Task: estimate the r2SCAN+rVV10 with HSE06 band edges result for F on Se's site in MgHgCd2Se4 [I-42m] (in the growth that favours it most).
Answer: midgap formation energy 1.67 eV

Q: What does r2SCAN with HSE06 band edges give for the selenium vacancy in Rh₂HgSe₄ [Fd-3m] (in the growth that favours it most) (remark: further charges may be stable)?
A: The midgap formation energy is 0.85 eV.

Q: What does r2SCAN+rVV10 with HSE06 band edges give for a nitrogen-for-selenium substitution in BiSiSe₃ [R-3] (in the growth that favours it most)?
A: The midgap formation energy is 2.75 eV.

Task: estimate the r2SCAN with HSE06 band edges result for arsenic on the aluminum site in Al₂GaAs₃ [Cc] (site 4a at 0.5 0.08 0.5, in the growth that favours it most).
Answer: midgap formation energy 1.68 eV